tetragonal rubidium potassium silver selenide RbKAg2Se2 (space group No. 99) was studied in PET-MAD-S 1.6 (machine-learned potential), where its Hill-averaged shear modulus G_H equals 13.46 GPa, its Hill-averaged Young's modulus equals 34.74 GPa, its c11 equals 51.99 GPa, its c12 equals 11.74 GPa, its c13 equals 20.45 GPa and its c33 equals 40.09 GPa. A (001) slab of monoclinic nickel copper germanide NiCu4Ge (space group No. 11) (NSP calculation) was studied in DFT-r2SCAN, where its surface energy σ equals 1.32 J/m². Within DFT-r2SCAN, monoclinic calcium bismuth aluminum oxide Ca2BiAlO6 (space group No. 14) is found to have a modulus of elasticity in shear of 87.1 GPa, a Young's modulus (Y) of 221 GPa, a Poisson's ratio ν of 0.27, a theoretical density of 5.84 g cm⁻³, an inverse volume compressibility of 160 GPa and a universal anisotropic index of 0.14. orthorhombic hafnium phosphide HfP2 (space group No. 62) was studied in DFT-r2SCAN, where its free-carrier plasma frequency equals 2.09 eV, its rms Fermi velocity ⟨v_F²⟩^(1/2) equals 4.88 ×10⁵ m/s, its resistivity–mean free path product (ρλ) equals 60.0 ×10⁻¹⁶ Ω m², its minimum plasma energy ħω_p equals 1.47 eV, its Drude plasma energy (maximum over directions) equals 2.48 eV and its ρλ along the most favorable axis equals 40.8 ×10⁻¹⁶ Ω m². BaIn2Te4 (space group Cccm) was studied in r2SCAN and r2SCAN+rVV10, where its static dielectric constant ε_0 equals 11.3. Within DFT-r2SCAN, monoclinic plutonium tantalum oxide PuTaO6 (space group No. 12) is found to have an electron effective mass along the b axis of 1.2 m₀, an electron effective mass at 26° from c* of 1.6 m₀ and an effective mass m_n* for electrons 7° away from [10−1] of 1.7 m₀. The (0001) surface of GeTe (space group R-3m) was studied in r2SCAN+rVV10, where its valence band maximum below the vacuum level equals 4.25 eV. monoclinic barium zinc gallium fluoride BaZnGaF7 (space group No. 14) was studied in DFT-r2SCAN, where its bulk modulus K equals 67 GPa. Rh2BiSb (space group P-6m2) was studied in DFT-r2SCAN, where its Im ε_inter at ħω = 0.5 eV equals 22, its Im ε_inter at ħω = 0.75 eV equals 26, its Im ε_inter at ħω = 1 eV equals 33, its Im ε_inter at ħω = 1.25 eV equals 25, its Im ε_inter at ħω = 1.5 eV equals 21 and its Im ε_inter at ħω = 2 eV equals 11. Within DFT-r2SCAN, tetragonal intermetallic Zr2MnPd (space group No. 123) is found to have a Zr 4d orbital occupancy per atom of 3.1, a centre of gravity of the occupied Zr 4d states with respect to the Fermi energy of -2.00 eV, a Mn 3d orbital occupancy per atom of 5.6, a centre of gravity of the occupied Mn 3d states with respect to the Fermi energy of -2.62 eV, a Pd 4d orbital occupancy per atom of 9.2 and a centre of gravity of the occupied Pd 4d states with respect to the Fermi energy of -3.69 eV. cubic lithium barium titanium oxide LiBa2TiO6 (space group No. 225) was studied in MACE-MPA-0 (machine-learned potential), where its lowest optical-branch frequency at the BZ center (negative for an imaginary mode) equals -55.77 cm⁻¹. Within DFT-r2SCAN, yttrium/germanium (110) is found to have an interfacial energy of -2.59 J/m².